Simulation summary

compound, symmetry, theory, result
Hg2Ni2OF6, Fd-3m, r²SCAN+U+rVV10, volume of the unit cell 1098 Å³; number of formula units Z 8
V6OsSi, Pm-3, DFT (r2SCAN), volume of the unit cell (Z = 1) 105.1 Å³
Mg2ZrI6, P3m1, r²SCAN+rVV10, volume of the unit cell (Z = 1) 296.0 Å³
Mg2ZnCdSe4, Cm, HISS, volume of the unit cell 413.1 Å³; number of atoms in the cell 16; volume per atom 25.82 Å³